{"compound": "Sr2AgIn4Ga3", "space_group": "P-4m2", "method": "r2SCAN", "Ga 4s orbital occupancy per atom": 1.2, "occupied Ga 4s band center relative to the Fermi level [eV]": -6.50, "Ga 4p orbital occupancy per atom": 2.4, "occupied Ga 4p band center relative to the Fermi level [eV]": -2.93}
{"compound": "La₅B₂N₆", "space_group": "C2/m, monoclinic", "method": "r2SCAN", "La 5d orbital occupancy per atom": 1.4, "occupied La 5d band center relative to the Fermi level [eV]": -2.89, "La 4f orbital occupancy per atom": 0.2, "occupied La 4f band center relative to the Fermi level [eV]": -2.28, "B 2p orbital occupancy per atom": 1.6, "occupied B 2p band center relative to the Fermi level [eV]": -4.43}
{"compound": "Ga₃YCaO₇", "space_group": "Cmm2, orthorhombic", "method": "r2SCAN", "Y 4d orbital occupancy per atom": 1.1, "mean energy of the filled yttrium 4d states measured from the valence band edge [eV]": -2.22, "Ga 4s orbital occupancy per atom": 0.5, "mean energy of the filled gallium 4s states measured from the valence band edge [eV]": -4.98, "Ga 4p orbital occupancy per atom": 0.8, "mean energy of the filled gallium 4p states measured from the valence band edge [eV]": -2.93}
{"compound": "InPdY₂", "space_group": "P4/mmm, tetragonal", "method": "r2SCAN", "Y 4d orbital occupancy per atom": 2.0, "occupied Y 4d band center relative to the Fermi level [eV]": -2.18, "Pd 4d orbital occupancy per atom": 9.3, "occupied Pd 4d band center relative to the Fermi level [eV]": -3.39, "In 5s orbital occupancy per atom": 1.2, "occupied In 5s band center relative to the Fermi level [eV]": -5.73}
{"compound": "CdCs₂P₂O₇", "space_group": "Pnma, orthorhombic", "method": "r2SCAN", "O 2p orbital occupancy per atom": 5.1, "mean energy of the filled oxygen 2p states measured from the valence band edge [eV]": -2.60}
{"compound": "GaTi₄AsN₂", "space_group": "P6̄m2, hexagonal", "method": "r2SCAN", "As 4s orbital occupancy per atom": 1.6, "occupied As 4s band center relative to the Fermi level [eV]": -11.87, "As 4p orbital occupancy per atom": 3.6, "occupied As 4p band center relative to the Fermi level [eV]": -3.90, "N 2p orbital occupancy per atom": 4.1, "occupied N 2p band center relative to the Fermi level [eV]": -5.60}
{"compound": "V₂CoSe₄", "space_group": "C2/m, monoclinic", "method": "r2SCAN", "Co 3d orbital occupancy per atom": 7.5, "mean energy of the filled cobalt 3d states measured from the valence band edge [eV]": -2.75, "V 3d orbital occupancy per atom": 3.8, "mean energy of the filled vanadium 3d states measured from the valence band edge [eV]": -2.07, "Se 4p orbital occupancy per atom": 4.6, "mean energy of the filled selenium 4p states measured from the valence band edge [eV]": -3.57}
{"compound": "Na3Y3US8", "space_group": "R-3m", "method": "r2SCAN", "Y 4d orbital occupancy per atom": 1.7, "U 6d orbital occupancy per atom": 2.4, "U 5f orbital occupancy per atom": 2.9, "mean energy of the filled uranium 5f states measured from the valence band edge [eV]": -0.73, "S 3p orbital occupancy per atom": 4.8, "mean energy of the filled sulfur 3p states measured from the valence band edge [eV]": -2.82}
{"compound": "AlRu₂As", "space_group": "P4/mmm, tetragonal", "method": "r2SCAN", "As 4p orbital occupancy per atom": 3.2, "occupied As 4p band center relative to the Fermi level [eV]": -5.67}
{"compound": "BeKH₃", "space_group": "P2₁/c, monoclinic", "method": "r2SCAN", "K 3p orbital occupancy per atom": 6.0, "mean energy of the filled potassium 3p states measured from the valence band edge [eV]": -12.37, "H 1s orbital occupancy per atom": 1.1, "mean energy of the filled hydrogen 1s states measured from the valence band edge [eV]": -1.77}
{"compound": "MnCaSb₂", "space_group": "P4/nmm, tetragonal", "method": "r2SCAN+rVV10", "Mn 3d orbital occupancy per atom": 5.5, "occupied Mn 3d band center relative to the Fermi level [eV]": -3.69, "Sb 5s orbital occupancy per atom": 1.8, "occupied Sb 5s band center relative to the Fermi level [eV]": -9.40, "Sb 5p orbital occupancy per atom": 4.1, "occupied Sb 5p band center relative to the Fermi level [eV]": -2.76}
{"compound": "C₂H₇CuNO₆P₂", "space_group": "P2₁/c, monoclinic", "method": "r2SCAN+rVV10", "N 2p orbital occupancy per atom": 3.7, "mean energy of the filled nitrogen 2p states measured from the valence band edge [eV]": -5.65, "H 1s orbital occupancy per atom": 0.6, "mean energy of the filled hydrogen 1s states measured from the valence band edge [eV]": -6.53, "Cu 3d orbital occupancy per atom": 9.2, "mean energy of the filled copper 3d states measured from the valence band edge [eV]": -1.80}
{"compound": "ScBiSr₂O₆", "space_group": "R3̄, rhombohedral", "method": "r2SCAN", "O 2p orbital occupancy per atom": 5.1, "mean energy of the filled oxygen 2p states measured from the valence band edge [eV]": -1.48}
{"compound": "h-boron nitride", "space_group": "P6₃/mmc, hexagonal", "method": "r2SCAN+rVV10", "B 2p orbital occupancy per atom": 1.3, "mean energy of the filled boron 2p states measured from the valence band edge [eV]": -4.29, "N 2p orbital occupancy per atom": 4.2, "mean energy of the filled nitrogen 2p states measured from the valence band edge [eV]": -4.23}
{"compound": "Rb2SrPa2O7", "space_group": "I4/mmm", "method": "r2SCAN", "O 2p orbital occupancy per atom": 4.8, "mean energy of the filled oxygen 2p states measured from the valence band edge [eV]": -1.89}
{"compound": "Cu₄SrSbP₂", "space_group": "P4/mmm, tetragonal", "method": "r2SCAN", "Cu 3d orbital occupancy per atom": 9.7, "occupied Cu 3d band center relative to the Fermi level [eV]": -3.26, "Sb 5s orbital occupancy per atom": 1.7, "occupied Sb 5s band center relative to the Fermi level [eV]": -9.73, "Sb 5p orbital occupancy per atom": 3.9, "occupied Sb 5p band center relative to the Fermi level [eV]": -3.50}
{"compound": "SnRh₅P", "space_group": "P4/mmm, tetragonal", "method": "r2SCAN", "Rh 4d orbital occupancy per atom": 8.3, "occupied Rh 4d band center relative to the Fermi level [eV]": -2.63, "Sn 5s orbital occupancy per atom": 1.3, "occupied Sn 5s band center relative to the Fermi level [eV]": -8.62, "Sn 5p orbital occupancy per atom": 2.6, "occupied Sn 5p band center relative to the Fermi level [eV]": -4.30}
{"compound": "Hf3CuN", "space_group": "Cmcm", "method": "r2SCAN", "Hf 5d orbital occupancy per atom": 2.9, "occupied Hf 5d band center relative to the Fermi level [eV]": -2.39, "Cu 3d orbital occupancy per atom": 9.6, "occupied Cu 3d band center relative to the Fermi level [eV]": -3.77, "N 2p orbital occupancy per atom": 4.1, "occupied N 2p band center relative to the Fermi level [eV]": -5.35}
{"compound": "Sn₂In₂Ba₃", "space_group": "Immm, orthorhombic", "method": "r2SCAN", "Sn 5s orbital occupancy per atom": 1.5, "occupied Sn 5s band center relative to the Fermi level [eV]": -7.04, "Sn 5p orbital occupancy per atom": 3.6, "occupied Sn 5p band center relative to the Fermi level [eV]": -1.62}
{"compound": "Ag₂Br₂F", "space_group": "Pnma, orthorhombic", "method": "r2SCAN", "Ag 4d orbital occupancy per atom": 9.7, "occupied Ag 4d band center relative to the Fermi level [eV]": -2.65, "Br 4p orbital occupancy per atom": 5.4, "occupied Br 4p band center relative to the Fermi level [eV]": -2.52, "F 2p orbital occupancy per atom": 5.7, "occupied F 2p band center relative to the Fermi level [eV]": -3.41}
{"compound": "Y5Pd2Ga4", "space_group": "Pbam", "method": "r2SCAN", "Ga 4p orbital occupancy per atom": 2.3, "occupied Ga 4p band center relative to the Fermi level [eV]": -1.99}
{"compound": "Mo₅Ge₃C", "space_group": "P6₃/mcm, hexagonal", "method": "r2SCAN", "Mo 4d orbital occupancy per atom": 5.3, "occupied Mo 4d band center relative to the Fermi level [eV]": -3.13, "Ge 4s orbital occupancy per atom": 1.2, "occupied Ge 4s band center relative to the Fermi level [eV]": -10.08, "Ge 4p orbital occupancy per atom": 2.7, "occupied Ge 4p band center relative to the Fermi level [eV]": -4.37}
{"compound": "Pd₅ZrSb", "space_group": "P4/mmm, tetragonal", "method": "r2SCAN", "Sb 5p orbital occupancy per atom": 3.4, "occupied Sb 5p band center relative to the Fermi level [eV]": -4.21}
{"compound": "Au₁₇Ca₂", "space_group": "R3̄m, rhombohedral", "method": "r2SCAN", "Au 5d orbital occupancy per atom": 9.8, "occupied Au 5d band center relative to the Fermi level [eV]": -4.39}
{"compound": "manganese monogermanide (MnGe)", "space_group": "C2/m, monoclinic", "method": "r2SCAN", "Mn 3d orbital occupancy per atom": 5.6, "occupied Mn 3d band center relative to the Fermi level [eV]": -2.90, "Ge 4s orbital occupancy per atom": 1.5, "occupied Ge 4s band center relative to the Fermi level [eV]": -8.82, "Ge 4p orbital occupancy per atom": 3.1, "occupied Ge 4p band center relative to the Fermi level [eV]": -3.22}
{"compound": "V2Rh3Pt3", "space_group": "P-6m2", "method": "r2SCAN", "V 3d orbital occupancy per atom": 3.8, "occupied V 3d band center relative to the Fermi level [eV]": -2.46, "Rh 4d orbital occupancy per atom": 8.2, "occupied Rh 4d band center relative to the Fermi level [eV]": -3.08, "Pt 5d orbital occupancy per atom": 8.8, "occupied Pt 5d band center relative to the Fermi level [eV]": -4.32}
{"compound": "Ni₃Co₂La", "space_group": "Pmma, orthorhombic", "method": "r2SCAN", "La 5d orbital occupancy per atom": 2.6, "occupied La 5d band center relative to the Fermi level [eV]": -2.92, "La 4f orbital occupancy per atom": 0.3, "occupied La 4f band center relative to the Fermi level [eV]": -1.87, "Co 3d orbital occupancy per atom": 7.7, "occupied Co 3d band center relative to the Fermi level [eV]": -2.46}
{"compound": "Na4Tl3InO8", "space_group": "R-3m", "method": "r2SCAN", "In 5p orbital occupancy per atom": 0.8, "mean energy of the filled indium 5p states measured from the valence band edge [eV]": -2.57, "O 2p orbital occupancy per atom": 5.0, "mean energy of the filled oxygen 2p states measured from the valence band edge [eV]": -1.59}
{"compound": "CeKGeS₄", "space_group": "P2₁, monoclinic", "method": "r2SCAN+rVV10", "K 3p orbital occupancy per atom": 6.0, "mean energy of the filled potassium 3p states measured from the valence band edge [eV]": -14.22, "Ce 5d orbital occupancy per atom": 1.7, "Ce 4f orbital occupancy per atom": 1.2, "mean energy of the filled cerium 4f states measured from the valence band edge [eV]": -0.30, "Ge 4s orbital occupancy per atom": 1.1}
{"compound": "GaZn₃Y₃", "space_group": "Imm2, orthorhombic", "method": "r2SCAN", "Y 4d orbital occupancy per atom": 2.3, "occupied Y 4d band center relative to the Fermi level [eV]": -1.58, "Zn 3d orbital occupancy per atom": 9.9, "occupied Zn 3d band center relative to the Fermi level [eV]": -7.22, "Ga 4s orbital occupancy per atom": 1.3, "occupied Ga 4s band center relative to the Fermi level [eV]": -6.50}
{"compound": "Hf2Zr3In3", "space_group": "Immm", "method": "r2SCAN", "Hf 5d orbital occupancy per atom": 3.0, "occupied Hf 5d band center relative to the Fermi level [eV]": -1.48, "Zr 4d orbital occupancy per atom": 3.1, "occupied Zr 4d band center relative to the Fermi level [eV]": -1.54, "In 5s orbital occupancy per atom": 1.1, "occupied In 5s band center relative to the Fermi level [eV]": -6.12}
{"compound": "ZnKRb₂Cl₅", "space_group": "I4/mcm, tetragonal", "method": "r2SCAN+rVV10", "Rb 4p orbital occupancy per atom": 6.0, "mean energy of the filled rubidium 4p states measured from the valence band edge [eV]": -8.69, "K 3p orbital occupancy per atom": 6.0, "mean energy of the filled potassium 3p states measured from the valence band edge [eV]": -11.89, "Zn 3d orbital occupancy per atom": 10, "mean energy of the filled zinc 3d states measured from the valence band edge [eV]": -5.22}